First-principles data

Ni2·H2O (space group Pma2) by r²SCAN+rVV10 => conventional cell volume (Z = 4) 172.4 Å³
Al$_5$Ga$_4$Zn$_2$ (space group P$\bar{1}$) by r2SCAN => volume of the unit cell 184.1 Å³, number of formula units Z 1
FeYSi (space group P4/nmm) by PBEsol => volume of the conventional unit cell 102.8 Å³, number of formula units Z 2, volume per atom 17.13 Å³
Ta2Ti2Ru (space group I4/mmm) by MACE-MPA-0 (machine-learned potential) => unit-cell volume (10 atoms) 166.6 Å³
corundum-type gallium oxide by GFN1-xTB (tight binding) => volume of the unit cell (hexagonal axes, Z = 6) 312.6 Å³
AgCuPt$_8$ (space group P4/m) by optB86b-vdW => volume of the conventional unit cell 151.8 Å³, number of atoms in the cell 10
face-centered cubic gold by PBEsol => cell volume V 68.06 Å³, number of atoms in the cell 4
Zn$_2$Cd$_3$Se$_4$Te (space group R3m) by Stillinger-Weber (force field) => volume of the unit cell (hexagonal axes) 799.4 Å³, number of formula units Z 3
TiGeO$_4$ (space group Cmcm) by r2SCAN => conventional cell volume 279.4 Å³, number of atoms in the cell 24, volume per atom 11.64 Å³
Nb$_2$TiSrN$_5$ (space group Cmcm) by r²SCAN+rVV10 => conventional cell volume 424.4 Å³, number of atoms in the cell 36
RhMnSrP$_2$ (space group I$\bar{4}$m2) by PBEsol => cell volume (10 atoms) 170.5 Å³
Pt$_3$Nb (space group I4/mmm) by PBE => conventional cell volume 127.4 Å³, number of formula units Z 2, volume per atom 15.93 Å³